1. Mg2Zn2STe2Se (Pm, No. 6): PBEsol transverse speed of sound in a polycrystal 2.067 km/s, elastic Debye temperature 232.0 K
2. Li12Mg3Zr6N14 (P-3, No. 147), neutral N vacancy (VN), at the N-rich extreme: r²SCAN defect formation energy 4.33 eV